crystal, symmetry, theory, result
Ag1 Bi2 O6 Pt1, R3, DFT-r2SCAN, Ag-site Vzz 8.09 ×10²¹ V/m²; Ag quadrupolar asymmetry parameter ηQ 0.00
RhV3S6, P-1, DFT-r2SCAN, Rh-site Vzz 1.52 ×10²¹ V/m²; Rh quadrupolar asymmetry parameter ηQ 0.48
Mo1 Rh6 Ti1, P4/mmm, DFT-r2SCAN, Ti-site Vzz -0.21 ×10²¹ V/m²; Ti quadrupolar asymmetry parameter ηQ 0.00; magnitude of the Ti quadrupole coupling constant 1.23 MHz; highest zero-field quadrupole resonance frequency of the Ti nuclei 0.264 MHz; Mo-site Vzz 0.54 ×10²¹ V/m²; Mo quadrupolar asymmetry parameter ηQ 0.00
La2 Rh2 Si1, C2/c, DFT-r2SCAN, Si-site Vzz -2.03 ×10²¹ V/m²; Si quadrupolar asymmetry parameter ηQ 0.39
Al4 Dy1 Ni1, Cmcm, DFT-r2SCAN, Ni-site Vzz -1.91 ×10²¹ V/m²; Ni quadrupolar asymmetry parameter ηQ 0.95; magnitude of the Ni quadrupole coupling constant 7.47 MHz; highest zero-field quadrupole resonance frequency of the Ni nuclei 4.26 MHz
Hf3NiAl2N, Fd-3m, DFT-r2SCAN, Hf-site Vzz -11.0 ×10²¹ V/m²; Hf quadrupolar asymmetry parameter ηQ 0.44; magnitude of the Hf quadrupole coupling constant 893 MHz; highest zero-field quadrupole resonance frequency of the Hf nuclei 187 MHz; Ni-site Vzz -2.62 ×10²¹ V/m²; Ni quadrupolar asymmetry parameter ηQ 0.00
Cr1 P1 S3 Te1, C2/m, r2SCAN+rVV10, Cr-site Vzz -2.83 ×10²¹ V/m²; Cr quadrupolar asymmetry parameter ηQ 0.15; magnitude of the Cr quadrupole coupling constant 10.3 MHz; highest zero-field quadrupole resonance frequency of the Cr nuclei 5.16 MHz; P-site Vzz 2.06 ×10²¹ V/m²; P quadrupolar asymmetry parameter ηQ 0.49
Nb1 Pd1 Si1, Pnma, DFT-r2SCAN, Nb-site Vzz -2.64 ×10²¹ V/m²; Nb quadrupolar asymmetry parameter ηQ 0.52; magnitude of the Nb quadrupole coupling constant 20.4 MHz; highest zero-field quadrupole resonance frequency of the Nb nuclei 3.32 MHz; Si-site Vzz 1.21 ×10²¹ V/m²; Si quadrupolar asymmetry parameter ηQ 0.06
Al3 As1 Ni12, P4/mmm, DFT-r2SCAN, As-site Vzz 3.29 ×10²¹ V/m²; As quadrupolar asymmetry parameter ηQ 0.00; magnitude of the As quadrupole coupling constant 24.8 MHz; highest zero-field quadrupole resonance frequency of the As nuclei 12.4 MHz
Ag1 As2 Au1 Sr2, P-6m2, r2SCAN+rVV10, Sr-site Vzz -0.17 ×10²¹ V/m²; Sr quadrupolar asymmetry parameter ηQ 0.00; magnitude of the Sr quadrupole coupling constant 1.22 MHz; highest zero-field quadrupole resonance frequency of the Sr nuclei 0.203 MHz; Ag-site Vzz 21.2 ×10²¹ V/m²; Ag quadrupolar asymmetry parameter ηQ 0.00
B6 Co1 Y2, Pbam, DFT-r2SCAN, Co-site Vzz 4.08 ×10²¹ V/m²; Co quadrupolar asymmetry parameter ηQ 0.44; magnitude of the Co quadrupole coupling constant 41.5 MHz; highest zero-field quadrupole resonance frequency of the Co nuclei 8.71 MHz
TaRh2Cu, P4/mmm, DFT-r2SCAN, Ta-site Vzz -2.22 ×10²¹ V/m²; Ta quadrupolar asymmetry parameter ηQ 0.00; magnitude of the Ta quadrupole coupling constant 170 MHz; highest zero-field quadrupole resonance frequency of the Ta nuclei 36.4 MHz; Rh-site Vzz -7.87 ×10²¹ V/m²; Rh quadrupolar asymmetry parameter ηQ 0.88
Cl1 La4 P3, Cmmm, r2SCAN+rVV10, Cl-site Vzz 0.76 ×10²¹ V/m²; Cl quadrupolar asymmetry parameter ηQ 0.57; magnitude of the Cl quadrupole coupling constant 1.50 MHz; highest zero-field quadrupole resonance frequency of the Cl nuclei 0.792 MHz
Co2 Ta2 Ti3, C2/m, DFT-r2SCAN, Ta-site Vzz -12.2 ×10²¹ V/m²; Ta quadrupolar asymmetry parameter ηQ 0.60; magnitude of the Ta quadrupole coupling constant 932 MHz; highest zero-field quadrupole resonance frequency of the Ta nuclei 192 MHz; Co-site Vzz -4.99 ×10²¹ V/m²; Co quadrupolar asymmetry parameter ηQ 1
Ag5 In1 Mg7, Imm2, DFT-r2SCAN, In-site Vzz -1.97 ×10²¹ V/m²; In quadrupolar asymmetry parameter ηQ 0.25; magnitude of the In quadrupole coupling constant 36.7 MHz; highest zero-field quadrupole resonance frequency of the In nuclei 6.09 MHz
Ca1 In1 Rh2, P4/mmm, DFT-r2SCAN, Ca-site Vzz 1.60 ×10²¹ V/m²; Ca quadrupolar asymmetry parameter ηQ 0.00; magnitude of the Ca quadrupole coupling constant 1.58 MHz; highest zero-field quadrupole resonance frequency of the Ca nuclei 0.339 MHz; Rh-site Vzz -2.71 ×10²¹ V/m²; Rh quadrupolar asymmetry parameter ηQ 0.88
Ga1 Rh4 Sb3 Sr2, P-4m2, DFT-r2SCAN, Sr-site Vzz 1.40 ×10²¹ V/m²; Sr quadrupolar asymmetry parameter ηQ 0.21; magnitude of the Sr quadrupole coupling constant 10.4 MHz; highest zero-field quadrupole resonance frequency of the Sr nuclei 1.72 MHz; Ga-site Vzz -2.34 ×10²¹ V/m²; Ga quadrupolar asymmetry parameter ηQ 0.00
La3 Rh1 Sb1, Pnma, r2SCAN+rVV10, Rh-site Vzz 20.6 ×10²¹ V/m²; Rh quadrupolar asymmetry parameter ηQ 0.09; Sb-site Vzz -2.49 ×10²¹ V/m²; Sb quadrupolar asymmetry parameter ηQ 0.43; magnitude of the Sb quadrupole coupling constant 32.8 MHz; highest zero-field quadrupole resonance frequency of the Sb nuclei 9.51 MHz
InGa3Te4, P63mc, r2SCAN+rVV10, In-site Vzz -13.7 ×10²¹ V/m²; In quadrupolar asymmetry parameter ηQ 0.00; magnitude of the In quadrupole coupling constant 255 MHz; highest zero-field quadrupole resonance frequency of the In nuclei 42.5 MHz
C1 In1 Nb1 Ti1, P-6m2, DFT-r2SCAN, Ti-site Vzz 2.03 ×10²¹ V/m²; Ti quadrupolar asymmetry parameter ηQ 0.00; magnitude of the Ti quadrupole coupling constant 12.2 MHz; highest zero-field quadrupole resonance frequency of the Ti nuclei 2.60 MHz; Nb-site Vzz 4.35 ×10²¹ V/m²; Nb quadrupolar asymmetry parameter ηQ 0.00
Ag3 Sc3 Se8 Sn1, R-3m, DFT-r2SCAN, Ag-site Vzz 1.28 ×10²¹ V/m²; Ag quadrupolar asymmetry parameter ηQ 0.39; Sc-site Vzz -0.62 ×10²¹ V/m²; Sc quadrupolar asymmetry parameter ηQ 0.48; magnitude of the Sc quadrupole coupling constant 3.31 MHz; highest zero-field quadrupole resonance frequency of the Sc nuclei 0.692 MHz
Al1 Ba2 Pd2, R-3m, r2SCAN+rVV10, Pd-site Vzz 6.20 ×10²¹ V/m²; Pd quadrupolar asymmetry parameter ηQ 0.00; magnitude of the Pd quadrupole coupling constant 98.9 MHz; highest zero-field quadrupole resonance frequency of the Pd nuclei 29.7 MHz; Al-site Vzz 2.66 ×10²¹ V/m²
Cl6 Cs2 Ir1 Li1, P-3m1, r2SCAN+rVV10, Cs-site Vzz 4.60 ×10²¹ V/m²; Cs quadrupolar asymmetry parameter ηQ 0.00; magnitude of the Cs quadrupole coupling constant 0.381 MHz; highest zero-field quadrupole resonance frequency of the Cs nuclei 0.082 MHz; Li-site Vzz 0.022 ×10²¹ V/m²; Li quadrupolar asymmetry parameter ηQ 0.00
Ge5 Sn1 Te7, Cmc2_1, r2SCAN+rVV10, Sn-site Vzz 7.50 ×10²¹ V/m²; Sn quadrupolar asymmetry parameter ηQ 0.55
Cl6 Ga1 Na1 U1, P-31c, r2SCAN+U, Na-site Vzz 0.10 ×10²¹ V/m²; Na quadrupolar asymmetry parameter ηQ 0.00; magnitude of the Na quadrupole coupling constant 0.251 MHz; highest zero-field quadrupole resonance frequency of the Na nuclei 0.126 MHz; Ga-site Vzz 0.13 ×10²¹ V/m²; Ga quadrupolar asymmetry parameter ηQ 0.00
Fe1 O5 Te2, Pna2_1, r2SCAN+U, Fe-site Vzz 19.3 ×10²¹ V/m²; Fe quadrupolar asymmetry parameter ηQ 0.55
perovskite HoGaO3, -, DFT-r2SCAN, Ga-site Vzz 1.88 ×10²¹ V/m²; Ga quadrupolar asymmetry parameter ηQ 0.48; magnitude of the Ga quadrupole coupling constant 7.79 MHz; highest zero-field quadrupole resonance frequency of the Ga nuclei 4.04 MHz
Cu2 F8 Na1 Yb1, I422, r2SCAN+U, Na-site Vzz 0.45 ×10²¹ V/m²; Na quadrupolar asymmetry parameter ηQ 0.00; magnitude of the Na quadrupole coupling constant 1.14 MHz; highest zero-field quadrupole resonance frequency of the Na nuclei 0.572 MHz; Cu-site Vzz -17.3 ×10²¹ V/m²; Cu quadrupolar asymmetry parameter ηQ 0.04
Cu1 Pd3 Sc4, P4/mmm, DFT-r2SCAN, Cu-site Vzz 1.31 ×10²¹ V/m²; Cu quadrupolar asymmetry parameter ηQ 0.00; magnitude of the Cu quadrupole coupling constant 6.95 MHz; highest zero-field quadrupole resonance frequency of the Cu nuclei 3.47 MHz
K2 O8 Ru3, C2/m, DFT-r2SCAN, K-site Vzz -3.01 ×10²¹ V/m²; K quadrupolar asymmetry parameter ηQ 0.23; magnitude of the K quadrupole coupling constant 4.39 MHz; highest zero-field quadrupole resonance frequency of the K nuclei 2.22 MHz
K2MoBr4F2, Fmmm, r2SCAN+U+rVV10, K-site Vzz 0.49 ×10²¹ V/m²; K quadrupolar asymmetry parameter ηQ 0.34; magnitude of the K quadrupole coupling constant 0.720 MHz; highest zero-field quadrupole resonance frequency of the K nuclei 0.367 MHz; Mo-site Vzz 18.4 ×10²¹ V/m²; Mo quadrupolar asymmetry parameter ηQ 0.07
C9H12ClN3O4, P-1, r2SCAN+rVV10, Cl-site Vzz -3.40 ×10²¹ V/m²; Cl quadrupolar asymmetry parameter ηQ 0.96; magnitude of the Cl quadrupole coupling constant 6.72 MHz; highest zero-field quadrupole resonance frequency of the Cl nuclei 3.84 MHz